{"compound": "amorphous Ge₈Sb₁₉Te₁₈S₅₅", "method": "r2SCAN+rVV10", "remark": "a learned potential made the glass", "harmonic heat capacity (500 K) [J/(g K)]": 0.348, "harmonic heat capacity (600 K) [J/(g K)]": 0.351}
{"compound": "BaFeSi4O10", "space_group": "P21212", "method": "r2SCAN+U and HSE06", "highest polar longitudinal frequency [cm-1]": 1262}
{"compound": "HgSr₂O₂Cl₂", "space_group": "C2/m", "system": "under biaxial strain of +1% in the (001) plane", "method": "PBEsol", "lowest optical phonon at the zone centre (negative if imaginary) [cm⁻¹]": 55.73, "mean electronic relative permittivity": 3.576, "long-wavelength refractive index (mean over directions)": 1.891}
{"compound": "Mg2Si", "space_group": "Pnma", "method": "r2SCAN", "interband ε2 (0.5 eV)": 3.3, "interband ε2 (0.75 eV)": 1.3, "interband ε2 (1 eV)": 3.3, "interband ε2 (1.25 eV)": 8.9, "interband ε2 (1.5 eV)": 17, "interband ε2 (2 eV)": 29}
{"compound": "KAs₄O₆I", "space_group": "P6/mmm", "method": "r2SCAN+rVV10", "nearest neighbours (As–O) [Å]": 1.81, "nearest neighbours (K–O) [Å]": 3.08, "nearest neighbours (As–I) [Å]": 3.62}
{"compound": "MnCu₄S₄", "space_group": "I4̄2m", "method": "r2SCAN", "formation energy [eV/atom]": -0.45}
{"compound": "Cd₂MgSe₂S(100) surface", "space_group": "Cmc2₁", "system": "CdSe-terminated, with MgS beneath, from the bulk band edges", "method": "r2SCAN+rVV10", "surface ionization energy [eV]": 6.48}
{"compound": "Zr2FePtBi2", "space_group": "I-42d", "method": "r2SCAN", "electron Frohlich coupling": 0.218, "electron polaron binding [meV]": 6.2, "electron polaron mass [m_e]": 0.32, "mean longitudinal polar phonon [meV]": 28}
{"compound": "Ir2PtNiAl2", "space_group": "P4mm", "method": "HSE06", "remark": "without LO-TO splitting", "highest zone-center phonon frequency [cm-1]": 408}
{"compound": "Ba2CeO4", "space_group": "I4/mmm", "method": "r2SCAN", "distance to the next valence band [eV]": 0.00}
{"compound": "Sc₂MnRb₃Se₆", "space_group": "C2/m", "method": "r2SCAN+rVV10", "volume [Å³/atom]": 26.6}
{"compound": "RuAgBa₂O₆", "space_group": "Pmmn", "system": "99Ru Mössbauer spectroscopy", "method": "r2SCAN", "isomer shift against Ru metal (Ru) [mm/s]": 0.32, "quadrupole coupling (Ru) [mm/s]": 0.65, "field gradient Vzz (Ru) [×10²¹ V/m²]": 8.36, "field gradient's asymmetry (Ru)": 0.14}
{"compound": "MoCrBaO₆", "space_group": "Cm", "system": "lattice fixed to that of CaCrMoO₆", "method": "HSE06", "net magnetic moment [μB/atom]": 0.22}
{"compound": "Zn₂As₂O₇", "space_group": "C2/m", "method": "optB86b-vdW", "calculated band gap [eV]": 2.07}
{"compound": "GaTiCo₂", "space_group": "I4/mmm", "system": "double counting: fixed, bands: r2scan, kelvin: 600", "method": "r2SCAN+DMFT at 600 K with a fixed double counting", "magnetic ions' share of the states at the poorer edge of the gap by DMFT, taken as 0 if there is no gap or a wide band sets it [%]": 0.00}
{"compound": "InCdYCl₆", "space_group": "P3̄1c", "method": "r2SCAN+rVV10", "mean electron effective mass [m_e]": 0.77}
{"compound": "NaAgCu2Se2", "space_group": "P-3m1", "method": "r2SCAN", "field gradient Vzz (Na) [×10²¹ V/m²]": -0.03, "field gradient Vzz (Ag) [×10²¹ V/m²]": -1.23, "field gradient's asymmetry (Ag)": 0.00, "field gradient Vzz (Cu) [×10²¹ V/m²]": 7.45, "field gradient's asymmetry (Cu)": 0.00, "quadrupole coupling size (Cu) [MHz]": 39.6}
{"compound": "Zn₃Ag", "space_group": "Pmm2", "method": "r2SCAN", "width of hyperbolic range [eV]": 0.00, "mean interband ε2 from 800 to 2500 nm": 17}
{"compound": "CoRuGa2", "space_group": "P4/mmm", "method": "r2SCAN", "reflectance (450 nm) [%]": 47, "reflectance (550 nm) [%]": 52, "reflectance (633 nm) [%]": 55, "reflectance (650 nm) [%]": 55}
{"compound": "Au₂RbCsH₆", "space_group": "I4̄m2", "method": "PBEsol", "volume [Å³/atom]": 16.4}
{"compound": "CeS2Cl5", "space_group": "P1", "method": "r2SCAN+rVV10", "calculated least direct gap [eV]": 0.82}
{"compound": "Co₂FeTa", "space_group": "P4/mmm", "method": "r2SCAN", "nearest neighbours (Fe–Co) [Å]": 2.56, "nearest neighbours (Ta–Co) [Å]": 2.56}
{"compound": "Zr₆NO", "space_group": "P3̄1c", "system": "neutral V_O, 32 atoms per supercell", "method": "PBEsol", "density of states within about 0.4 eV of the Fermi level [states/eV per atom]": 0.772}
{"compound": "Hf₆ScN₈", "space_group": "Fm3̄m", "method": "r2SCAN", "shear modulus [GPa]": 186, "Young's modulus [GPa]": 449}
{"compound": "C₁₄H₁₄N₄O₆", "space_group": "P1̄", "method": "r2SCAN+rVV10", "mean Bader charge (C) [e]": 0.62, "mean Bader charge (H) [e]": 0.31, "mean Bader charge (O) [e]": -1.27, "mean Bader charge (N) [e]": -1.37}
{"compound": "SrBaO₂", "space_group": "R3̄m", "system": "Li_Sr, defect formation energy minimized over growth conditions", "method": "r2SCAN with HSE06 band edges", "formation energy with Fermi level at valence band top (charge +1) [eV]": 1.39, "formation energy with Fermi level at valence band top (charge 0) [eV]": 1.96, "formation energy with Fermi level at valence band top (charge -1) [eV]": 2.77}
{"compound": "Cd₂Ge₂As₃P", "space_group": "C2", "system": "at 300 kelvin", "method": "r2SCAN+rVV10", "frequency below which heat is carried (50%) [cm-1]": 28, "frequency below which heat is carried (90%) [cm-1]": 86}
{"compound": "Al₄Ir₂RuLa", "space_group": "R3̄m", "method": "r2SCAN", "wavelength (dip in reflectance) [nm]": 560, "reflectance (dip in reflectance) [%]": 42}
{"compound": "CaPd6Bi2", "space_group": "P-3m1", "method": "r2SCAN", "quadrupole coupling size (Bi) [MHz]": 60.1, "highest NQR line (Bi) [MHz]": 10.0}
{"compound": "Y₂O₂Se", "space_group": "I4/mmm", "method": "r2SCAN", "energy above hull [meV/atom]": 45, "cohesive energy [eV/atom]": 6.67, "density [g/cm³]": 5.44}
{"compound": "Co2NiBe3", "space_group": "P-3m1", "method": "r2SCAN", "density [g/cm³]": 6.61, "energy above competing phases [meV/atom]": -2, "cohesive energy [eV/atom]": 4.55, "states at Fermi level [per eV per atom]": 0.40}
{"compound": "amorphous Si₄₀N₄₀O₂₀", "system": "Cl_N", "method": "HSE06", "remark": "this method missed its lab check in oxides; a learned potential made the glass; only 3 of 6 sites gave a value", "standard deviation over sites of the vertical level above valence band (charge -1 to 0) [eV]": 0.57}